Calculated properties

monoclinic NbTa$_2$W$_8$ (space group C2/m, No. 12) was studied in HSE06, where its volume of the unit cell (Z = 2) equals 358.1 Å³.

Within OFR2, tetragonal FeIr$_3$ (space group P4/mmm, No. 123) is found to have a volume of the unit cell of 54.21 Å³ and a number of formula units Z of 1.